* monoclinic NaLiZrSe₃ (C2/m), +0.8% (001) biaxial strain: PET-MAD-S 1.6 (machine-learned potential) wavenumber of the lowest-lying optical phonon at the Brillouin zone centre (negative if imaginary) 53.77 cm-1
* Ni2CuB (C2/m), (20-1) surface, no spin: r2SCAN work function Φ 4.87 eV
* rhombohedral TlSrTeBr (R3m): r2SCAN+rVV10 occupied Te 5p band center relative to the valence band maximum -1.24 eV, number of 4p electrons per bromine atom in filled states 5.7, occupied Br 4p band center relative to the valence band maximum -3.36 eV
* diamond cubic silicon, C–Ge defect pair (CSi–GeSi): HSE06 total magnetisation (charge state 0) 0 Bohr magnetons
* hexagonal lithium niobite (P6₃/mmc): r2SCAN ρ 5.75 g/cm^3, crystal binding energy relative to isolated atoms 6.03 eV/atom
* Tl2GeS3 (P-1), temperature: 600, carriers: holes, doping: 19: strained cells' stresses (r2SCAN+rVV10) longitudinal modulus M passed to AMSET 34 GPa
* Na2AgYCl6 (R3): r2SCAN+rVV10 n-type DOS effective mass 2.4 m_0, conduction-band effective DOS at room temperature 9.4e+19 cm⁻³, gap to the next-higher conduction band 0.48 eV, hole effective mass mp* 6.5 m_0, effective hole mass for density of states calculations 14 m_0, valence-band effective DOS at room temperature 1.4e+21 cm⁻³
* trigonal Sc₂HfCo₃ (P3̄m1): r2SCAN density of states at the Fermi level 0.37 per eV per atom
* monoclinic Fe₂RhAl₄ (P2/m): r2SCAN (remark: metallic, and in good metals electrons carry most of the heat) B/G 1.60, longitudinal wave speed cL 6.69 km/s, shear sound velocity 3.91 km/s, average sound speed v_avg 4.33 km/s, Debye temperature θD 534 K, minimum lattice thermal conductivity κ_min 1.4 W/(m·K)
* orthorhombic Cu₅Zn₆ (Immm), (001) face, film thickness 11.3 Å: SG4 (remark: doubtful: it includes the strain energy of another functional's geometry) surface energy 1.41 J/m2
* Fe2Pt9Ag (P4/mmm): r2SCAN product of resistivity and electron mean free path along the least favourable axis 12.6 ×10⁻¹⁶ Ω m², degree of spin polarization of the current 29 %
* La8Bi5Te (I-4): r2SCAN+rVV10 average QTAIM atomic volume of La 26.6 Å^3, average QTAIM atomic volume of Bi 43.5 Å^3, average QTAIM atomic volume of Te 40.8 Å^3
* orthorhombic indium titanate (Pnma), (101) face, terminated by TiO₂ over InO: r2SCAN vertical relaxation of surface titanium (negative towards the centre of the slab) -0.08 angstrom
* Pd3Pt3Sn2 (Pmmm): r2SCAN volume 16.1 Å3/atom
* monoclinic YZn₁₁Al (C2/m): r2SCAN product of resistivity and electron mean free path along the least favourable axis 19.1 ×10⁻¹⁶ Ω m²
* monoclinic Ag₂GeO₂F₂ (C2/m): r2SCAN zz component of the Ag electric-field-gradient tensor in its principal axis system -5.30 ×10²¹ V/m², EFG asymmetry parameter η at the Ag site 0.75, zz component of the Ge electric-field-gradient tensor in its principal axis system 9.29 ×10²¹ V/m², EFG asymmetry parameter η at the Ge site 0.40, Ge quadrupolar coupling magnitude 44.0 MHz, highest nuclear quadrupole resonance frequency of germanium 7.24 MHz